r2SCAN predicts that Ac2O2Te [I4/mmm] has a heat of formation of -3.3 eV per atom. r2SCAN predicts that La2Cu6P5 [I4/mmm] has a heat of formation of -0.7 eV per atom. HSE06 predicts that Sr2HfZrN4 [R-3m] has a heat of formation of -1.4 eV per atom. r2SCAN gives Eu2AlSbO7 [Imma] a heat of formation of -2.8 eV per atom.